NbSeS (space group P3̄m1) by HSE06 → maximum absolute local magnetic moment on Nb (atomic-sphere integration) 0.53 Bohr magnetons
α-quartz SiO2 (space group P3221), Mg on Si's site next to interstitial Na by HSE06 → Eb for EF = Ev + Eg/2 (positive if bound) 2.41 eV
URu₆P₄ (space group P6̄m2) by r²SCAN → resistivity–mean free path product along the worst axis 30.1 ×10⁻¹⁶ Ω m², degree of spin polarization of the current -37 %
In5AlAs6 (space group P31m), (10-10) surface, 6.4 Å film by PBEsol → calculated direct band gap 1.254 eV
BaZn (space group Pm3̄m) by r²SCAN → average Bader volume of Ba 31.4 Å³, average Bader volume of Zn 36.5 Å³
Rb₃CePa₂O₉ (space group P3̄m1) by r²SCAN → formation energy -3.08 eV/atom
Ba₂Sn₂Bi₂As (space group C2/m) by r2SCAN+rVV10 (remark: elastically unstable) → mass density 6.94 g/cm³
Ba2BiNbO6 (space group R-3), electrons by r2SCAN with spin–orbit coupling → maximum PF/τ at 300 K 9.6 ×10¹⁰ W/(m K² s), maximum PF/τ at 600 K 28 ×10¹⁰ W/(m K² s), maximum PF/τ at 900 K 43 ×10¹⁰ W/(m K² s)